tetragonal intermetallic Sc2NiAg in P4/mmm, tetragonal was studied in r²SCAN, where its superconducting temperature at other mu star (0.10) equals 1.4 K and its superconducting temperature at other mu star (0.16) equals 0.41 K.

Within r²SCAN, an interstitial O atom in 4H-SiC is found to have a transition level above valence band (+1/0) of 0.06 eV and a transition level above valence band (0/-2) of 2.01 eV.

orthorhombic Cr2B (+2.4% biaxial strain in the (001) plane) was studied in SOGGA, where its density of states within about 0.4 eV of the Fermi level equals 0.851 states/eV per atom.

A Si vacancy defect in tetragonal Ag2HgSiS4 in I-42m, tetragonal (in the growth that favours it most) was studied in r²SCAN with HSE06 band edges, where its formation energy with Fermi level at valence band top (charge -2) equals 4.29 eV, its formation energy with Fermi level at valence band top (charge -3) equals 6.21 eV and its formation energy with Fermi level at valence band top (charge -4) equals 8.05 eV.